Calculated properties

With GGA-PBEsol, we obtain for Y₂Co₂Ga (P4/mbm, tetragonal) (remark: another spin order may be lower) a magnetic moment of 0.67 μB per formula unit. With r²SCAN, we obtain for Na₂Ca₂Br₃Cl₃ (R3, rhombohedral) a magnetic moment of 0.00 μB per formula unit. With r²SCAN, we obtain for Rh₄InSn₃ (R3, rhombohedral) a magnetic moment of 0.00 μB per formula unit. Calculations on CdCrF₆ (R3̄, rhombohedral) with r2SCAN-L yield a magnetic moment of 2.0 μB per formula unit. With r²SCAN, we obtain for YNiIn (P6̄2m, hexagonal) a magnetic moment of 0.00 μB per formula unit. With r²SCAN, we obtain for Na₆Si₂O₆(O₂) (P1, triclinic) a magnetic moment of 0.00 μB per formula unit. With r2SCAN+rVV10, we obtain for LuY₂IrI₃ (P2₁/m, monoclinic) a magnetic moment of 0.00 μB per formula unit. With r²SCAN, we obtain for MnPO4 (C2/c) a magnetic moment of 4.00 μB per formula unit. With GGA-PBE, we obtain for Y₂Mn₂GaSi (P4mm, tetragonal) a magnetic moment of 0.00 μB per formula unit. Calculations on B8 manganese monoxide with HSE yield a magnetic moment of 0.00 μB per formula unit. With GGA-PBE, we obtain for Zr₂TiAl₃Si₄ (Cmmm, orthorhombic) a magnetic moment of 0.00 μB per formula unit. With r2SCAN+U, we obtain for Cu₃(CO₃)₂(OH)₂ (P2₁/c, monoclinic) a magnetic moment of 0.00 μB per formula unit. Calculations on α-tantalum hemicarbide (P3̄m1, trigonal) with r²SCAN yield a magnetic moment of 0.00 μB per formula unit. With r2SCAN+U, we obtain for NaCrF6 (Pnma) a magnetic moment of 1.00 μB per formula unit. With r2SCAN+U, we obtain for La₂CoIrO₆ (P2₁/c, monoclinic) a magnetic moment of 4.0 μB per formula unit. Calculations on AlSe (P-6m2) with r2SCAN+rVV10 yield a magnetic moment of 0.00 μB per formula unit. Calculations on KPd₂In₃ (P6/mmm, hexagonal) with r2SCAN+rVV10 yield a magnetic moment of 0.00 μB per formula unit. With r²SCAN, we obtain for Sc₂PdPt (Fm3̄m, cubic) a magnetic moment of 0.00 μB per formula unit. Calculations on FeI3 (C2/m) with LDA (remark: other calculations of this phase find no net moment) yield a magnetic moment of 4.28 μB per formula unit. Calculations on Mn₂ZnC (P6₃/mmc, hexagonal) with r²SCAN (remark: other calculations of this phase find no net moment) yield a magnetic moment of 4.88 μB per formula unit. Calculations on BeP₂S₆ (I4̄2d, tetragonal) with r²SCAN yield a magnetic moment of 0.00 μB per formula unit. With r2SCAN+rVV10, we obtain for PbHgF₆ (R3̄, rhombohedral) a magnetic moment of 0.00 μB per formula unit. Calculations on CoRuSe₄ (P2₁/c, monoclinic) with r²SCAN yield a magnetic moment of 1.00 μB per formula unit. With r²SCAN, we obtain for Ta₄Ga₃C₃ (P3̄m1, trigonal) a magnetic moment of 0.00 μB per formula unit. With r2SCAN+rVV10, we obtain for Ag₃Sc₇O₁₂ (P3̄1m, trigonal) a magnetic moment of 0.00 μB per formula unit. With GGA-PBEsol, we obtain for Mn₃FeAu₂C₂ (Pm, monoclinic) (remark: another spin order may be lower) a magnetic moment of 8.93 μB per formula unit. Calculations on Ca₄HfN₄ (P1̄, triclinic) with r²SCAN yield a magnetic moment of 0.00 μB per formula unit. With HSE06+D3, we obtain for CuInTeS (I2₁2₁2₁, orthorhombic) a magnetic moment of 0.00 μB per formula unit. Calculations on FeIn₂AlO₆ (R3, rhombohedral) with r2SCAN+U yield a magnetic moment of 0.00 μB per formula unit. With r2SCAN+rVV10, we obtain for tetragonal sodium tantalum oxide a magnetic moment of 0.00 μB per formula unit. With LAK, we obtain for CsK2P (Fm-3m) a magnetic moment of 0.00 μB per formula unit. Calculations on Ba₃(CN₂)Cl₄ (R3̄m, rhombohedral) with r2SCAN+rVV10 yield a magnetic moment of 0.00 μB per formula unit.